| Crystal | Symmetry | Functional | Bulk interlayer spacing [angstrom] | Minimum interatomic separation between neighbouring layers [angstrom] |
|---|---|---|---|---|
| monoclinic Hg3RbBr7 | C2/m | r2SCAN+rVV10 | 5.71 | 3.17 |
| monoclinic lithium phosphinate | C2/m | r2SCAN+rVV10 | 5.91 | 2.44 |